{"formula": "Sb2TeSe2", "sg": "R-3m", "case": "electrons", "xc": "r2SCAN with spin–orbit coupling", "remark": "The undoped crystal's own electrons and holes change the coefficient by 10 μV/K or more up to 10¹⁸ per cm³ at 600 K and up to 10¹⁹ at 900 K, and the second set's often at heavier doping and lower temperature too. Those values hang on the gap, and on giving electrons and holes the same relaxation time. r2SCAN usually makes a gap too narrow. HSE06 gives these bands a gap of 0.50 eV", "Seebeck coefficient at 600 K (doping 1e+18 per cm³) [μV/K]": -236, "Seebeck coefficient at 600 K (doping 1e+19 per cm³) [μV/K]": -323, "Seebeck coefficient at 600 K (doping 1e+20 per cm³) [μV/K]": -173, "Seebeck coefficient at 600 K (doping 1e+21 per cm³) [μV/K]": -91}
{"formula": "LiTlBaBr4", "sg": "P21/m", "xc": "r2SCAN+rVV10", "energy above hull [meV/atom]": 53, "cohesive energy [eV/atom]": 3.54, "density [g/cm³]": 4.96, "formation energy with spin-orbit coupling [eV/atom]": -1.783}
{"formula": "SrGa2B2O7", "sg": "Cmcm", "case": "neutral Ga vacancy, simulation box of 48 atoms", "xc": "HSE06", "calculated widest gap near the Fermi level [eV]": 2.928, "calculated gap between filled and empty levels [eV]": 1.400, "net spin moment of the cell [μB]": 3, "largest spin moment on one atom [μB]": 0.823}
{"formula": "La3RuTl", "sg": "P63/m", "xc": "r2SCAN", "interband ε2 (3 eV)": 17, "interband ε2 (5 eV)": 7.3}
{"formula": "Ba3SrCa2W2O12", "sg": "P1", "case": "calculated at 300 K", "xc": "r2SCAN", "lattice thermal conductivity (a) [W/(m K)]": 1.1, "lattice thermal conductivity (b) [W/(m K)]": 1.1, "lattice thermal conductivity (c) [W/(m K)]": 1.1}
{"formula": "Y4NiAl12", "sg": "Im-3m", "xc": "r2SCAN", "interband ε2 (0.5 eV)": 73, "interband ε2 (0.75 eV)": 66, "interband ε2 (1 eV)": 39, "interband ε2 (1.25 eV)": 29, "interband ε2 (1.5 eV)": 27, "interband ε2 (2 eV)": 25}
{"formula": "Ba3Si4As6", "sg": "P21/m", "xc": "r2SCAN+rVV10", "energy above hull [meV/atom]": 0.0, "cohesive energy [eV/atom]": 4.17, "density [g/cm³]": 4.77}
{"formula": "V2Si2O7", "sg": "Fd-3m", "xc": "r2SCAN with spin–orbit coupling", "orbital moments (spins along a, V) [μB]": -0.029}
{"formula": "Mg2SeTe", "sg": "I-42d", "xc": "PBEsol", "remark": "without LO-TO splitting", "top optical phonon [cm-1]": 301}
{"formula": "BaIrF6", "sg": "R-3m", "case": "+3% uniaxial strain along [11-20]", "xc": "LDA", "density of states within about 0.2 eV of the Fermi level [states/eV per atom]": 0.924, "spin polarisation near the Fermi level [%]": -94.13, "largest spin moment on one atom [μB]": 0.650}
{"formula": "AcWO4Br", "sg": "C2/m", "xc": "r2SCAN", "energy above hull [meV/atom]": 0.0, "cohesive energy [eV/atom]": 6.26, "density [g/cm³]": 6.08, "formation energy with spin-orbit coupling [eV/atom]": -2.791}
{"formula": "Sr2Si5N8", "sg": "Pmn21", "xc": "r2SCANh", "energy of formation [eV/atom]": -1.41}
{"formula": "Hf3NbFe2", "sg": "P4/mmm", "xc": "r2SCAN", "Neel temperature [K]": 415, "mean field temperature [K]": 518, "Curie Weiss temperature [K]": 345}
{"formula": "TiIrF5", "sg": "R-3", "xc": "r2SCAN+U", "density [g/cm³]": 5.37, "energy above competing phases [meV/atom]": 125}
{"formula": "BaH2", "sg": "Pnma", "xc": "r2SCAN", "nearest neighbours (Ba–H) [Å]": 2.60}
{"formula": "PbCd2S2Se", "sg": "Cmc21", "xc": "HSE06", "lowest optical phonon at the zone centre (negative if imaginary) [cm⁻¹]": 38.59}